compound & symmetry & case & observed & method & result \\
\hline
VMo2Rh3 & Cmmm & - & - & DFT (r2SCAN) & energy above hull 29 meV/atom; cohesive energy 5.63 eV/atom; states at Fermi level 0.63 per eV per atom; unenhanced Sommerfeld coefficient 8.88 mJ/(mol K²); density 10.8 g/cm³ \\
V(SeO$_{3}$)$_{2}$ & P2$_{1}$/c & - & - & r²SCAN+U & vibrational entropy (50 K) 17.1 J/(mol K); vibrational entropy (100 K) 50.4 J/(mol K); vibrational entropy (200 K) 119.7 J/(mol K); vibrational entropy (298 K) 178.2 J/(mol K); vibrational entropy (600 K) 309.6 J/(mol K); vibrational entropy (1000 K) 417.6 J/(mol K) \\
Ca$_{2}$AuZn$_{4}$Si$_{3}$ & P$\bar{4}$m2 & - & - & DFT (r2SCAN) & energy above hull 66 meV/atom; cohesive energy 3.12 eV/atom; states at Fermi level 0.23 per eV per atom; unenhanced Sommerfeld coefficient 5.4 mJ/(mol K²); density 5.72 g/cm³; formation energy with spin-orbit coupling -0.378 eV/atom \\
RuSbAs & P21/c & - & - & DFT (r2SCAN) & lowest optical phonon at the zone centre (negative if imaginary) 72.66 cm⁻¹; mean linear thermal expansion coefficient at 300 K 7.702 10⁻⁶/K; mean Grüneisen parameter at 300 K 1.442; heat capacity at constant pressure at 300 K 72.96 J/(mol K); entropy at 298.15 K 103.95 J/(mol K) \\
BaIrAl$_{2}$ & R3m & - & - & DFT (r2SCAN) & energy above hull 54 meV/atom; cohesive energy 4.72 eV/atom; states at Fermi level 0.42 per eV per atom; unenhanced Sommerfeld coefficient 3.96 mJ/(mol K²); density 6.36 g/cm³; formation energy with spin-orbit coupling -0.624 eV/atom \\
LaRh$_{2}$GeBi & P4/nmm & - & - & DFT (r2SCAN) & energy above hull 92 meV/atom; cohesive energy 4.95 eV/atom; states at Fermi level 0.53 per eV per atom; unenhanced Sommerfeld coefficient 6.25 mJ/(mol K²); density 9.89 g/cm³; formation energy with spin-orbit coupling -0.729 eV/atom \\
vanadium dioxide (VO$_{2}$) & Fmm2 & - & - & PBEsol+DMFT & electronic heat capacity coefficient γ 22.074 mJ/(mol K²) \\
Y$_{2}$ScIn$_{3}$Se$_{6}$ & C2/m & - & - & r²SCAN+rVV10 & isochoric heat capacity (50 K) 144 J/(mol K); isochoric heat capacity (100 K) 234 J/(mol K); isochoric heat capacity (200 K) 280 J/(mol K); isochoric heat capacity (298 K) 290 J/(mol K); isochoric heat capacity (600 K) 296 J/(mol K); isochoric heat capacity (1000 K) 299 J/(mol K) \\
K$_{6}$CdF$_{8}$ & Fm$\bar{3}$m & - & - & DFT (r2SCAN) & vibrational entropy (50 K) 45 J/(mol K); vibrational entropy (100 K) 156 J/(mol K); vibrational entropy (200 K) 350 J/(mol K); vibrational entropy (298 K) 484 J/(mol K); vibrational entropy (600 K) 735 J/(mol K); vibrational entropy (1000 K) 926 J/(mol K) \\
Hf$_{3}$NbCN$_{2}$ & Imm2 & - & - & PBEsol+DMFT & electronic heat capacity coefficient γ 6.951 mJ/(mol K²) \\
rock-salt HfC & Fm-3m & - & linear thermal expansion coefficient = 6.3 10⁻⁶/K (rock salt), heat capacity = 37.5 J/(mol K) (298 K), standard entropy = 39.5 J/(mol K) (cubic, 298 K) & DFT (r2SCAN) & mean linear thermal expansion coefficient at 300 K 5.548 10⁻⁶/K; mean Grüneisen parameter at 300 K 1.677; heat capacity at constant pressure at 300 K 38.00 J/(mol K); entropy at 298.15 K 39.36 J/(mol K) \\
Ni$_{8}$N & Fm$\bar{3}$m & - & - & PBEsol+DMFT & electronic heat capacity coefficient γ 83.430 mJ/(mol K²) \\
Mn2RuZnN & P4/mmm & - & - & DFT (r2SCAN) & energy above hull 78 meV/atom; cohesive energy 4.09 eV/atom; states at Fermi level 0.61 per eV per atom; unenhanced Sommerfeld coefficient 7.20 mJ/(mol K²); density 7.87 g/cm³ \\
CaLaNi & Immm & - & - & r²SCAN+rVV10 & energy above hull 90 meV/atom; cohesive energy 3.86 eV/atom; states at Fermi level 0.74 per eV per atom; unenhanced Sommerfeld coefficient 5.25 mJ/(mol K²); density 4.56 g/cm³ \\
Y$_{6}$Zn$_{5}$Ge & Cmmm & - & - & DFT (r2SCAN) & energy above hull 45 meV/atom; cohesive energy 3.47 eV/atom; states at Fermi level 0.80 per eV per atom; unenhanced Sommerfeld coefficient 22.7 mJ/(mol K²); density 5.73 g/cm³ \\
Ti$_{4}$GeAsN$_{2}$ & P$\bar{6}$m2 & - & - & DFT (r2SCAN) & energy above hull 61 meV/atom; cohesive energy 5.73 eV/atom; states at Fermi level 0.44 per eV per atom; unenhanced Sommerfeld coefficient 8.32 mJ/(mol K²); density 5.94 g/cm³ \\
Co2MnGe & Fm-3m & - & - & DFT (r2SCAN) & isochoric heat capacity (50 K) 12.0 J/(mol K); isochoric heat capacity (100 K) 47.6 J/(mol K); isochoric heat capacity (200 K) 80.8 J/(mol K); isochoric heat capacity (298 K) 90.4 J/(mol K); isochoric heat capacity (600 K) 97.2 J/(mol K); isochoric heat capacity (1000 K) 98.8 J/(mol K) \\
vanadium monoboride (VB) & I4$_{1}$/amd & - & - & PBEsol+DMFT & electronic heat capacity coefficient γ 1.720 mJ/(mol K²) \\
Sc$_{2}$ZrTiCo$_{4}$ & P4/mmm & under biaxial strain of +2.4% in the (100) plane & - & PBEsol+DMFT & electronic heat capacity coefficient γ 36.704 mJ/(mol K²) \\
calcite-type AlBO3 & R-3c & - & - & DFT (r2SCAN) & isochoric heat capacity (50 K) 1.5 J/(mol K); isochoric heat capacity (100 K) 12.0 J/(mol K); isochoric heat capacity (200 K) 45.0 J/(mol K); isochoric heat capacity (298 K) 69.0 J/(mol K); isochoric heat capacity (600 K) 102.0 J/(mol K); isochoric heat capacity (1000 K) 115.0 J/(mol K) \\
ZrV$_{2}$WN$_{2}$ & Pmma & - & - & PBEsol+DMFT & electronic heat capacity coefficient γ 7.362 mJ/(mol K²) \\
Co$_{2}$PdNi & P$\bar{6}$m2 & - & - & PBEsol+DMFT & electronic heat capacity coefficient γ 138.40 mJ/(mol K²) \\
CuBi with Sb on 4 of 12 Bi sites & - & - & - & DFT (r2SCAN) & volume change on forming from the elements -3.48 %; heat of formation 0.0611 eV/atom; energy above competing phases 0.0611 eV/atom \\
CaLaYAg & P4mm & - & - & DFT (r2SCAN) & energy above hull 42 meV/atom; cohesive energy 3.38 eV/atom; states at Fermi level 0.86 per eV per atom; unenhanced Sommerfeld coefficient 8.12 mJ/(mol K²); density 4.96 g/cm³ \\
HfZr$_{2}$Rh$_{2}$PdAl$_{3}$ & Amm2 & - & - & DFT (r2SCAN) & energy above hull 4 meV/atom; cohesive energy 5.72 eV/atom; states at Fermi level 0.47 per eV per atom; unenhanced Sommerfeld coefficient 9.90 mJ/(mol K²); density 8.09 g/cm³; formation energy with spin-orbit coupling -0.886 eV/atom \\
LiCaHg & Cmcm & - & - & DFT (r2SCAN) & energy above hull 0.0 meV/atom; cohesive energy 1.81 eV/atom; states at Fermi level 0.56 per eV per atom; unenhanced Sommerfeld coefficient 3.93 mJ/(mol K²); density 5.56 g/cm³; formation energy with spin-orbit coupling -0.482 eV/atom \\
RuZnSn & I4/mmm & - & - & DFT (r2SCAN) & energy above hull 61 meV/atom; cohesive energy 3.79 eV/atom; states at Fermi level 0.56 per eV per atom; unenhanced Sommerfeld coefficient 3.99 mJ/(mol K²); density 9.48 g/cm³; formation energy with spin-orbit coupling -0.108 eV/atom \\
LiBe$_{2}$BO$_{4}$ & I$\bar{4}$2m & - & - & r²SCAN, harmonic & ratio of the lowest phonon gap's upper edge to its lower (1 if there is no gap) by r2SCAN 1; zero-point energy by r2SCAN 117.2 meV per atom; vibrational entropy at 298 K by r2SCAN 57.6 J/(mol K) \\
RbPdPu$_{2}$S$_{4}$ & Cmcm & - & - & DFT (r2SCAN) & energy above hull 26 meV/atom; cohesive energy 4.60 eV/atom; states at Fermi level 0.57 per eV per atom; unenhanced Sommerfeld coefficient 10.80 mJ/(mol K²); density 6.81 g/cm³; formation energy with spin-orbit coupling -1.690 eV/atom \\
La$_{3}$ScGe$_{3}$ & P2$_{1}$/c & - & - & PET-MAD, harmonic, at constant volume, on a structure that the potential relaxed and DFT didn't & harmonic heat capacity at 298 K by a learned potential 169.4 J/(mol K) \\
Ti2Fe2Ir2SnAl & P-4m2 & -3% uniaxial strain along [110], other dimensions held & - & PBEsol+DMFT & electronic heat capacity coefficient γ 26.912 mJ/(mol K²) \\
RhNi$_{3}$Cu$_{4}$ & I4/mmm & under an applied pressure of 20 GPa & - & PBEsol+DMFT & electronic heat capacity coefficient γ 57.280 mJ/(mol K²) \\